DFT results

* BaAu₆As₂ [No. 123]: r²SCAN volume of the conventional unit cell (Z = 1) 188.8 Å³
* potassium aurate [No. 47]: GGA-PBE volume of the conventional unit cell 67.88 Å³, number of formula units Z 1
* YCuAs [P-6m2]: GGA-PBEsol volume of the conventional unit cell (3 atoms) 55.16 Å³
* GeSnO₄ [No. 47]: GGA-PBE volume of the conventional unit cell (12 atoms) 134.9 Å³
* KAg₂BiCl₆ [No. 148]: WC volume of the conventional unit cell (hexagonal axes, 30 atoms) 904.9 Å³, volume per atom 30.16 Å³
* Mg₂In₂S₅ [No. 156]: r2SCAN+rVV10 volume of the conventional unit cell 200.4 Å³, number of formula units Z 1
* Ta3CrMo2Co3Pt3 [P-1]: PET-OMat-S (machine-learned potential) volume of the conventional unit cell (12 atoms) 173.7 Å³, volume per atom 14.47 Å³
* KLiHgF₆ [No. 149]: PET-MAD-S 1.6 (machine-learned potential) volume of the conventional unit cell (9 atoms) 144.9 Å³, volume per atom 16.10 Å³
* CaAuAgGe2 [I-4m2]: PET-OMat-S (machine-learned potential) volume of the conventional unit cell 210.5 Å³, number of formula units Z 2
* AgCd [R-3m]: LDA volume of the conventional unit cell (hexagonal axes) 104.4 Å³, number of formula units Z 3, volume per atom 17.40 Å³
* Cu₂GeTeS₂ [No. 9]: r²SCAN volume of the conventional unit cell (Z = 4) 500.2 Å³, volume per atom 20.84 Å³
* Y₁₀RuIn₃ [No. 194]: r²SCAN volume of the conventional unit cell 808.1 Å³, number of formula units Z 2, volume per atom 28.86 Å³
* Sr₆Au(CN₂)₂N₃ [No. 18]: r²SCAN volume of the conventional unit cell (Z = 2) 567.7 Å³
* Li2Ti2CrO7 [P21/m]: PBE+U volume of the conventional unit cell 263.8 Å³, number of atoms in the cell 24
* YBiO₄ [No. 141]: r²SCAN volume of the conventional unit cell 373.2 Å³, number of formula units Z 4
* Zr₂ReCN [No. 129]: GGA-PBEsol volume of the conventional unit cell (10 atoms) 127.3 Å³